Simulation summary

Crystal, Symmetry, System, Theory, Median free path (heat carriers) [nm], Median speed (heat carriers) [km/s], Median lifetime (heat carriers) [ps]
CaGeO3 perovskite, Pnma, at T = 600 K, r2SCAN, 13, 4.1, 3.0
Ga2SrTe4, Cccm, at T = 600 K, r2SCAN+rVV10, 13, 1.6, 7.4
NiAs-type SnCu, P63/mmc, at T = 300 K, r2SCAN, 21, 1.9, 9.3
BeMgS2, I-42d, at T = 300 K, r2SCAN, 94, 3.8, 23
La3MnAlSe7, P63, at 300 K, r2SCAN+rVV10, 35, 2.1, 13
Ga2CuAgO4, P-6m2, at T = 600 K, r2SCAN, 24, 3.6, 6.7
DyNaSe2, R-3m, at T = 300 K, r2SCAN+rVV10, 19, 1.7, 12
HfMnSr2S5, Cmc21, at T = 300 K, r2SCAN, 16, 1.9, 8.5
InCuTeS, I212121, at T = 300 K, r2SCAN+rVV10, 100, 1.9, 46
V2C, P-3m1, at T = 600 K, r2SCAN, 58, 4.0, 12
Dy4B6O15, C2/c, at T = 600 K, r2SCAN, 13, 2.8, 4.7
Y3TaO7, P-1, at 300 K, r2SCAN, 36, 3.3, 8.8
PtZnF6, P-31c, at T = 600 K, r2SCAN, 10, 2.0, 4.8
La2BaO4, Cmcm, at T = 300 K, r2SCAN, 9.8, 2.4, 4.4
Sc2S3, C2/m, at T = 600 K, r2SCAN, 14, 3.3, 3.8
Ir2Ag3LiO6, C2/m, at T = 300 K, r2SCAN, 18, 2.1, 8.2